Calculated properties

La2ThPaN4 (space group #10) by r²SCAN → energy above hull 4 meV/atom, cohesive energy 6.64 eV/atom, states at Fermi level 0.40 per eV per atom, unenhanced Sommerfeld coefficient 7.44 mJ/(mol K²), density 9.58 g/cm³, formation energy with spin-orbit coupling -1.738 eV/atom
Sr2Rh3Ga (space group #166) by r²SCAN → energy above hull 3 meV/atom, cohesive energy 4.28 eV/atom, states at Fermi level 0.40 per eV per atom, unenhanced Sommerfeld coefficient 5.70 mJ/(mol K²), density 8.01 g/cm³